DFT results

HfZr2Au [P4mm] by DFT-r2SCAN → resistivity times mean free path along worst axis 31.0 ×10⁻¹⁶ Ω m²
YPd7Cu5 [Imm2] by DFT-r2SCAN → resistivity times mean free path along worst axis 21.8 ×10⁻¹⁶ Ω m²
Fe3CuAl4 [P4/mmm] by DFT-r2SCAN → resistivity times mean free path along worst axis 31.3 ×10⁻¹⁶ Ω m²
BaSrPt2 [Amm2] by DFT-r2SCAN → resistivity times mean free path along worst axis 325 ×10⁻¹⁶ Ω m²
MoNiIr2 [I4/mmm] by DFT-r2SCAN → resistivity times mean free path along worst axis 8.32 ×10⁻¹⁶ Ω m², spin polarisation of current 2 %
Ti5NiPd4 [P4/mmm] by DFT-r2SCAN → resistivity times mean free path along worst axis 12.8 ×10⁻¹⁶ Ω m², spin polarisation of current 4 %
V6Mo5Pt [Immm] by DFT-r2SCAN → resistivity times mean free path along worst axis 13.8 ×10⁻¹⁶ Ω m²
brownmillerite Ca2MnGaO5 [Ima2] by r2SCAN+U → resistivity times mean free path along worst axis 115 ×10⁻¹⁶ Ω m², spin polarisation of current 100 %
ZrMnAs2 [P4/nmm] by DFT-r2SCAN → resistivity times mean free path along worst axis 48.4 ×10⁻¹⁶ Ω m², spin polarisation of current 18 %
HfZr2TaN4 [P2/m] by DFT-r2SCAN → resistivity times mean free path along worst axis 7.92 ×10⁻¹⁶ Ω m²
Ti4AgN2 [Cmcm] by DFT-r2SCAN → resistivity times mean free path along worst axis 26.9 ×10⁻¹⁶ Ω m²
Zr2Zn3Al [Fmmm] by DFT-r2SCAN → resistivity times mean free path along worst axis 21.2 ×10⁻¹⁶ Ω m²
YNiIr2Si2 [Imma] by DFT-r2SCAN → resistivity times mean free path along worst axis 29.9 ×10⁻¹⁶ Ω m²
BaCu3Ga2 [C2/m] by DFT-r2SCAN → resistivity times mean free path along worst axis 34.9 ×10⁻¹⁶ Ω m²
Ca3Ni6PdB2 [R-3m] by DFT-r2SCAN → resistivity times mean free path along worst axis 43.7 ×10⁻¹⁶ Ω m²
Pd5CdSe [P4/mmm] by DFT-r2SCAN → resistivity times mean free path along worst axis 24.7 ×10⁻¹⁶ Ω m²